| Crystal | Symmetry | System | Method | Result | experiment |
|---|---|---|---|---|---|
| zinc germanium nitride (ZnGeN2) | I-42d | -1% biaxial strain in the (001) plane | r2SCAN meta-GGA | cell length a 4.512 Å; cell parameter along the c axis 8.851 Å; theoretical density 6.121 g/cm3; average nearest-neighbor distance 1.903 Å; shortest N–X distance (X in the first shell) 1.862 Å; longest N–X distance (X = first-shell neighbor) 2.027 Å | - |
| InTi3S6 | R-3 | Al atom occupying an In lattice site, 1 in 4 | r2SCAN meta-GGA | cell length a 5.940 Å; cell parameter along the c axis 19.26 Å; ⟨d⟩ from the doped site to its 6 NNs 2.506 Å; volume change per atom -15.63 % | - |
| ZnCa3O4 | Cmmm | - | r2SCAN meta-GGA | cell length a 6.557 Å; lattice parameter b 9.386 Å; cell parameter along the c axis 3.303 Å; theoretical density 4.078 g/cm3; average nearest-neighbor distance 2.305 Å; average nearest-neighbor distance around Ca (CN = 6) 2.351 Å | - |
| beryllium (Be) | P6_3/mmc | - | MS2 | cell length a 2.260 Å; cell parameter along the c axis 3.547 Å | a = 2.29, c = 3.61 Å (α, hcp (A3)) |